Calculated properties

crystal	symmetry	system	functional	remark	calculated E_gap [eV]
RbNaSe	P4/nmm, tetragonal	-	LAK	-	2.70
La2Pr2O4Se3	Amm2	-	HSE06	4f levels left out	2.23
Cs4CuAuP2	C2/m	-	HSE06	-	1.41
Li8(NO3)6(O2)	C2/c	-	r²SCAN+rVV10	-	1.90
Ag6AsPO8	R3, rhombohedral	-4.5% biaxial strain in the (10-10) plane	GW (G0W0 from PBE)	doubtful: the cells may differ in a second way, such as a distortion that only some of them made, so their differences needn't come from the stated change	1.18
Ca5As4	Cmce, orthorhombic	-	HSE06	-	0.80
PdGeSe4	P2/m, monoclinic	-	HSE06+D3(BJ)	doubtful	0.29
CuB2S4O16	P-1, triclinic	-	HSE06	-	4.45